DFT results

According to PET-OMat-S (machine-learned potential), MgCoO₂ (space group P3m1) (remark: not the ground state) has a volume of the unit cell of 49.01 Å³ and a number of formula units Z of 1.
At the HSE06 level, MnCo₂Mg₃ (space group P4/mmm) shows a cell volume of 101.5 Å³, a number of atoms in the cell of 6 and a volume per atom of 16.91 Å³.
According to optPBE-vdW, CuNiSi₄ (space group R-3m) has a unit cell volume (hexagonal axes) of 262.8 Å³ and a number of atoms in the cell of 18.
At the HSE06 level, KBr (space group R3m) shows a volume of the conventional unit cell (hexagonal axes) of 446.3 Å³ and a number of formula units Z of 6.